formula; symmetry; method; real part of the relative permittivity at 633 nm; ε2 at 633 nm
YbPdTl; #189; r²SCAN; -12; 16
Th2Zn2In; Cmmm; r²SCAN; -11; 34
CaMg9Ga3; C2/m; r²SCAN; -23; 20
BaPt2P2; #139; r²SCAN; -2.4; 13
BaAu6Al; #123; r²SCAN; -11; 10
SrMg9Ag2; #141; r²SCAN; -19; 15
Nb3Ni20B6; Fm-3m; r²SCAN; -3.3; 33
Mg2ZnIn; P4/mmm; r²SCAN; -20; 31
NpNi2Ge2; #139; r²SCAN; 0.11; 12
Y2Ti2Ge2C; #139; r²SCAN; 7.9; 19
La2Ir2In; #127; r²SCAN; -2.7; 23
LaScPt2Ga2; #164; r²SCAN; -2.7; 11
CaLa3Cu2; Pmc21; r²SCAN; -9.1; 19
HfCoRhSn; #216; r²SCAN; 22; 19
MgAgAl3; #2; r²SCAN; -30; 29
Pd7Au; Fm-3m; r²SCAN; -15; 18